First-principles data

r²SCAN+rVV10 with HSE06 band edges predicts that P-3m1 CaO2H2(0001) on Pnma SrGd2O4(100) (remark: 4f levels left out) has a valence band offset ΔEv (positive if lower in the substrate) of -0.811 eV and a conduction band offset ΔEc (positive if lower in the substrate) of 0.244 eV. r²SCAN+rVV10 with HSE06 band edges gives the orthorhombic ScAlO₃(100)/cubic CdS(110) heterojunction a valence band offset ΔEv (positive if lower in the substrate) of -1.90 eV and a conduction band offset ΔEc (positive if lower in the substrate) of 2.53 eV. r²SCAN+rVV10 with HSE06 band edges gives P21/c As2Se3(010) on C2/c SrSiO3(11-1) a valence band offset ΔEv (positive if lower in the substrate) of 2.61 eV and a conduction band offset ΔEc (positive if lower in the substrate) of -1.89 eV. r²SCAN+rVV10 with HSE06 band edges gives the orthorhombic Cu₂CdGeS₄(010)/β-NaN₃(11-20) heterojunction a valence band offset ΔEv (positive if lower in the substrate) of 1.17 eV and a conduction band offset ΔEc (positive if lower in the substrate) of -2.37 eV.